Calculated properties

With PET-OMAD-S (machine-learned potential), we obtain for MgO (Pm-3n) a longitudinal wave velocity of the polycrystalline aggregate of 7.763 km s⁻¹, a polycrystalline shear wave velocity of 3.688 km s⁻¹ and a Debye temperature Θ_D from the average sound velocity of 505.5 K. When MgO (Fm-3m) is measured, the Debye temperature is 946 K (calorimetric, low-temperature limit). When MgO (periclase, Fm-3m) is measured, the transverse speed of sound is 6.05 km/s (298 K, isotropic aggregate (VRH)). When MgO (rock salt, Fm-3m) is measured, the longitudinal speed of sound is 9.696 km/s (293 K, Hill average of single-crystal constants, resonance).

With GGA-PBEsol, we obtain for Cs2MgBrCl3 (Immm) a longitudinal wave velocity of the polycrystalline aggregate of 2.986 km s⁻¹, a polycrystalline shear wave velocity of 1.575 km s⁻¹ and a Debye temperature Θ_D from the average sound velocity of 164.9 K.

Calculations on MgHfFe4 (F-43m) with PET-OMat-S (machine-learned potential) yield a longitudinal wave velocity of the polycrystalline aggregate of 4.939 km s⁻¹, a polycrystalline shear wave velocity of 3.013 km s⁻¹ and a Debye temperature Θ_D from the average sound velocity of 416.8 K.

With GGA-PBEsol, we obtain for MgInZr8Cu2 (I4/mmm) a longitudinal wave velocity of the polycrystalline aggregate of 4.745 km s⁻¹, a polycrystalline shear wave velocity of 2.475 km s⁻¹ and a Debye temperature Θ_D from the average sound velocity of 302.4 K.

Calculations on Ga3BP4 (Amm2) with GGA-PBEsol yield a longitudinal wave velocity of the polycrystalline aggregate of 6.711 km s⁻¹, a polycrystalline shear wave velocity of 3.969 km s⁻¹ and a Debye temperature Θ_D from the average sound velocity of 501.4 K.

Calculations on TiCoPtAl (F-43m) with PET-OMat-S (machine-learned potential) yield a longitudinal wave velocity of the polycrystalline aggregate of 5.210 km s⁻¹, a polycrystalline shear wave velocity of 2.643 km s⁻¹ and a Debye temperature Θ_D from the average sound velocity of 364.7 K.

With GGA-PBEsol, we obtain for Mg2Hg2Te3Se (Fmm2) a longitudinal wave velocity of the polycrystalline aggregate of 3.149 km s⁻¹, a polycrystalline shear wave velocity of 1.492 km s⁻¹ and a Debye temperature Θ_D from the average sound velocity of 157.1 K.

With PET-MAD-S 1.6 (machine-learned potential), we obtain for Y2PtPd (Fm-3m) a longitudinal wave velocity of the polycrystalline aggregate of 3.632 km s⁻¹, a polycrystalline shear wave velocity of 1.790 km s⁻¹ and a Debye temperature Θ_D from the average sound velocity of 215.9 K.

With GGA-PBEsol, we obtain for Pt2Te2SeS (Pm) (remark: doubtful: it relaxed to a cell whose proportions differ from the given one's by over 8%) a longitudinal wave velocity of the polycrystalline aggregate of 3.546 km s⁻¹, a polycrystalline shear wave velocity of 2.026 km s⁻¹ and a Debye temperature Θ_D from the average sound velocity of 242.4 K.

Calculations on CaPb3Ga4O10 (P1) with GGA-PBEsol yield a longitudinal wave velocity of the polycrystalline aggregate of 4.809 km s⁻¹, a polycrystalline shear wave velocity of 2.461 km s⁻¹ and a Debye temperature Θ_D from the average sound velocity of 347.2 K.

Calculations on BaSrPd2Ge6 (Amm2) with r2SCAN meta-GGA yield a longitudinal wave velocity of the polycrystalline aggregate of 4.306 km s⁻¹, a polycrystalline shear wave velocity of 2.324 km s⁻¹ and a Debye temperature Θ_D from the average sound velocity of 278.8 K.

Calculations on CoNi3Mn2 (P2/m) with GGA-PBEsol (remark: not the ground state) yield a longitudinal wave velocity of the polycrystalline aggregate of 5.924 km s⁻¹, a polycrystalline shear wave velocity of 3.392 km s⁻¹ and a Debye temperature Θ_D from the average sound velocity of 508.5 K.

With BEEF-vdW, we obtain for Ti4PdPt3Ge4 (P-43m) a longitudinal wave velocity of the polycrystalline aggregate of 4.764 km s⁻¹, a polycrystalline shear wave velocity of 2.372 km s⁻¹ and a Debye temperature Θ_D from the average sound velocity of 302.2 K.

Calculations on Ga3AlP2SbAs (P1) with PET-OMat-S (machine-learned potential) yield a longitudinal wave velocity of the polycrystalline aggregate of 5.113 km s⁻¹, a polycrystalline shear wave velocity of 2.980 km s⁻¹ and a Debye temperature Θ_D from the average sound velocity of 342.9 K.

With GGA-PBEsol, we obtain for Ru2RhCo4Ni (P4/mmm) a longitudinal wave velocity of the polycrystalline aggregate of 6.435 km s⁻¹, a polycrystalline shear wave velocity of 3.668 km s⁻¹ and a Debye temperature Θ_D from the average sound velocity of 539.1 K.

With GGA-PBEsol, we obtain for BaSr3N4Cl2 (P1) a longitudinal wave velocity of the polycrystalline aggregate of 4.222 km s⁻¹, a polycrystalline shear wave velocity of 2.324 km s⁻¹ and a Debye temperature Θ_D from the average sound velocity of 283.7 K.